Ca6CoN5 (P63/mcm)
functional: r2SCAN
volume of the unit cell: 406.6 Å³
number of atoms in the cell: 24

monoclinic GeSi2N4 (Pm)
functional: PBEsol
cell volume V: 155.1 Å³
number of atoms in the cell: 14

tetragonal SrBaZr2O6 (P4/mmm)
functional: PBEsol
conventional cell volume (10 atoms): 143.7 Å³

trigonal InTeI (P3m1)
functional: r2SCAN+rVV10
unit cell volume (Z = 1): 118.9 Å³

tetragonal La5Si2HI (I4/mcm)
functional: r2SCAN
unit cell volume: 1005 Å³
number of formula units Z: 4
volume per atom: 27.92 Å³

tetragonal BaAgGa3 (I4mm)
functional: r2SCAN+D3(BJ)-ATM
unit cell volume (Z = 2): 226.5 Å³

tetragonal SrMg2Hg2 (I4/mmm)
functional: HSE06
unit-cell volume (10 atoms): 269.5 Å³

tetragonal HfRhIn5 (P4/mmm)
functional: r2SCAN+rVV10
unit cell volume (7 atoms): 148.7 Å³

Li6BiAs (P4/mmm)
functional: PBEsol
conventional cell volume (Z = 1): 131.3 Å³

monoclinic MnNi3Ga (C2/m)
functional: r2SCAN
cell volume: 464.8 Å³
number of formula units Z: 8
volume per atom: 11.62 Å³

alpha-boron oxide (P3121)
functional: LDA
unit cell volume: 127.7 Å³
number of atoms in the cell: 15

Sr2SnF6 (P-1)
functional: r2SCAN+rVV10
unit cell volume (Z = 2): 289.4 Å³

cubic hafnium nitride (HfN) (F-43m)
functional: SevenNet-0 (machine-learned potential)
unit cell volume: 118.3 Å³
number of formula units Z: 4

monoclinic Hf2Ti2NbSn3 (C2/m)
functional: LDA
cell volume V: 612.2 Å³
number of atoms in the cell: 32

monoclinic Mg3Nb2O8 (C2/m)
functional: r2SCAN
unit cell volume: 306.3 Å³
number of formula units Z: 2
volume per atom: 11.78 Å³

tetragonal CdAl2SiAs4 (I-4)
functional: r2SCAN
volume of the conventional unit cell (Z = 2): 373.6 Å³
volume per atom: 23.35 Å³

orthorhombic Pt8Cu7In3 (Cmmm)
functional: vdW-DF-cx
cell volume: 522.0 Å³
number of atoms in the cell: 36

monoclinic Ca2Ni3O8 (C2/m)
functional: r2SCAN+U
cell volume (26 atoms): 287.0 Å³
volume per atom: 11.04 Å³

tetragonal TiTaRu2 (P4/mmm)
functional: r2SCAN
unit cell volume (Z = 1): 60.32 Å³
volume per atom: 15.08 Å³

SiPb (P63/mmc)
functional: PBEsol
unit-cell volume: 101.8 Å³
number of atoms in the cell: 4
volume per atom: 25.46 Å³

tetragonal Zr2SiGeO8 (I-4m2)
functional: HISS
cell volume: 268.3 Å³
number of formula units Z: 2

tetragonal Si2GeC (P-4m2)
functional: LDA
unit cell volume (4 atoms): 58.77 Å³

cubic MnGe4 (Im-3m)
functional: PBEsol
unit cell volume (10 atoms): 177.9 Å³
volume per atom: 17.79 Å³

Cu3PdO4 (Pmmm)
functional: r2SCAN+U
unit-cell volume (Z = 1): 89.92 Å³
volume per atom: 11.24 Å³

BaSrTiZrO6 (F-43m)
functional: SevenNet-l3i5 (machine-learned potential)
unit cell volume: 553.5 Å³
number of atoms in the cell: 40

orthorhombic SiGe3 (Imm2)
functional: rev-vdW-DF2
unit-cell volume (16 atoms): 359.4 Å³
volume per atom: 22.46 Å³

orthorhombic K2PtSb2 (Cmcm)
functional: r2SCAN+rVV10
conventional cell volume: 682.8 Å³
number of atoms in the cell: 20

trigonal Cs2Au3Zn3 (P3m1)
functional: r2SCAN
unit cell volume (8 atoms): 234.7 Å³

monoclinic In3Ga2AlP6 (Cm)
functional: PET-MAD-S 1.6+D3(BJ) (machine-learned potential)
cell volume V (24 atoms): 543.5 Å³

orthorhombic FeW3Co2Ni2 (Cmm2)
functional: MACE-MPA-0 (machine-learned potential)
unit cell volume (Z = 2): 202.4 Å³

tetragonal CoPd (P4/mmm)
functional: r2SCAN
unit cell volume: 26.25 Å³
number of atoms in the cell: 2

orthorhombic SeIBr (Pna21)
functional: r2SCAN+D4
unit cell volume (12 atoms): 442.1 Å³